Simulation summary

compound; symmetry; case; theory; remark; result
BiMgVO₅; P2₁/c; Mg-site Cr; r²SCAN with HSE06 band edges; further charges may be stable; emission width at 300 K (electron capture at charge +2) 0.62 eV
YZr; Cmcm; -; r²SCAN; -; "plasma frequency 3.51 eV; rms Fermi velocity 3.61 ×10⁵ m/s; resistivity times mean free path 15.3 ×10⁻¹⁶ Ω m²; lowest plasma frequency 3.19 eV; highest plasma frequency 3.67 eV; resistivity times mean free path along best axis 12.2 ×10⁻¹⁶ Ω m²"
Zr2NbGa2; P4/mbm; -; r²SCAN; -; "elastic constant (C11) 230 GPa; elastic constant (C12) 73.7 GPa; elastic constant (C13) 88.3 GPa; elastic constant (C33) 187 GPa; elastic constant (C44) 107 GPa; elastic constant (C66) 85.4 GPa"
Cu₂ScAlO₄; P3̄m1; -; r²SCAN; -; "mean Bader basin volume (Cu) 14.7 Å³; mean Bader basin volume (Sc) 7.8 Å³; mean Bader basin volume (Al) 3.5 Å³; mean Bader basin volume (O) 12.5 Å³"
K₂NiF₅; P2₁2₁2₁; -; r²SCAN+U; -; calculated band gap 1.3 eV
TbNi₂P₂; I4/mmm; -; r²SCAN; -; "unscreened plasma energy of free electrons 4.35 eV; least unscreened plasma energy over polarisations 4.12 eV; lowest plasmon 18.65 eV; sunlight absorbed by an opaque piece 48 %; daylight through a 10 nm film 33 %; width of hyperbolic range 0.00 eV"
Ba₂Pd₆InGa; R3̄; -; r²SCAN; -; energy of formation -0.6 eV/atom
AcScO₂Se; P4mm; -; r²SCAN; -; calculated least direct gap with spin-orbit coupling 3.43 eV
Zn₂GeS₄; I4̄2m; -; G₀W₀@r²SCAN, before the exciton; -; calculated band gap by G0W0, before the exciton 3.99 eV
swedenborgite (NaBe₄SbO₇); -; (0001) surface, Sb-terminated, with 4 O beneath and, on the other side, Be-terminated, with NaO₃ beneath; r²SCAN; -; "mean surface energy 2.53 J/m²; mean tensile surface stress averaged over directions 0.0 N/m"
La3Y2Pd2; C2/m; -; r²SCAN; -; "log moment slope with log volume 2.36; hydrostatic bulk modulus 39.3 GPa"
La₆RuI₁₀; P1̄; (001) surface; r²SCAN; on (001), next to La and Ru; energy of H2's fragments side by side in r2SCAN -1.30 eV